{"formula": "Zr10Al3Sb3", "sg": "P-62m", "xc": "r2SCAN+rVV10", "cell volume [Å³]": 344.2, "number of atoms in the cell": 16}
{"formula": "Cs₂Pb₂I₂Cl₃Br", "sg": "Amm2", "xc": "SG4", "cell volume [Å³]": 788.6, "number of formula units Z": 2}
{"formula": "HgTl₂SnI₄", "sg": "C2/m", "xc": "GGA-PBEsol", "cell volume (Z = 2) [Å³]": 588.2}
{"formula": "dysprosium manganite (DyMnO₃)", "sg": "P6₃cm", "xc": "r²SCAN", "cell volume (30 atoms) [Å³]": 369.9}
{"formula": "CsCaAlF6", "sg": "F-43m", "xc": "r²SCAN", "cell volume [Å³]": 572.4, "number of formula units Z": 4}
{"formula": "Rb₂MnHgCl₆", "sg": "Fm-3m", "xc": "GGA-PBEsol", "remark": "not the ground state", "cell volume [Å³]": 1064, "number of formula units Z": 4}
{"formula": "CaAcSnH", "sg": "P4/nmm", "xc": "r2SCAN+rVV10", "cell volume (Z = 2) [Å³]": 209.0, "volume per atom [Å³]": 26.13}
{"formula": "Cs₄KVWO₄F₈", "sg": "Pmm2", "xc": "r²SCAN", "cell volume (Z = 1) [Å³]": 373.7}
{"formula": "ScAg₂", "sg": "I4/mmm", "xc": "SCAN", "cell volume [Å³]": 109.4, "number of formula units Z": 2}
{"formula": "WNi₃P₄", "sg": "C2/m", "xc": "r2SCAN+rVV10", "cell volume [Å³]": 410.2, "number of formula units Z": 4}
{"formula": "KCaBi", "sg": "P4/nmm", "xc": "r²SCAN", "cell volume (6 atoms) [Å³]": 245.2}
{"formula": "L10 PtFe", "xc": "GGA-PBE", "cell volume [Å³]": 27.99, "number of atoms in the cell": 2}
{"formula": "bismuth selenochloride (BiSeCl)", "sg": "P3m1", "xc": "HSE06+D3", "cell volume [Å³]": 91.32, "number of atoms in the cell": 3, "volume per atom [Å³]": 30.44}
{"formula": "Ga4PSb3", "sg": "Cm", "xc": "PET-OMAD-S (machine-learned potential)", "cell volume (16 atoms) [Å³]": 419.0}
{"formula": "NaGdPd₂F₈", "sg": "I422", "xc": "r²SCAN", "cell volume (24 atoms) [Å³]": 323.3, "volume per atom [Å³]": 13.47}
{"formula": "ordered Sn₀.₂₅Ge₀.₇₅Te", "sg": "C2/m", "xc": "r²SCAN", "cell volume [Å³]": 448.7, "number of atoms in the cell": 16}
{"formula": "LaTaNbAu2", "sg": "I-4m2", "xc": "GGA-PBEsol", "cell volume (10 atoms) [Å³]": 212.4}
{"formula": "TaTi7N4", "sg": "P3m1", "xc": "GGA-PBEsol", "cell volume [Å³]": 146.8, "number of formula units Z": 1}
{"formula": "MgGa", "sg": "P-1", "xc": "GGA-PBEsol", "cell volume [Å³]": 303.0, "number of formula units Z": 8}
{"formula": "Sr₄HfPbO₈", "sg": "P2/m", "xc": "r²SCAN", "cell volume (Z = 1) [Å³]": 213.4}
{"formula": "AlTaS₄", "sg": "P2/m", "xc": "rev-vdW-DF2", "cell volume [Å³]": 120.9, "number of atoms in the cell": 6}
{"formula": "Ru2GeSi", "sg": "P21", "xc": "r²SCAN", "cell volume [Å³]": 109.3, "number of formula units Z": 2}
{"formula": "LiYS2", "sg": "P3m1", "xc": "GGA-PBEsol", "cell volume [Å³]": 86.61, "number of formula units Z": 1}
{"formula": "ordered Zn₀.₅Hg₀.₅Se₀.₅Te₀.₅", "sg": "R3m", "xc": "PBE+D3", "cell volume (hexagonal axes, 12 atoms) [Å³]": 348.6}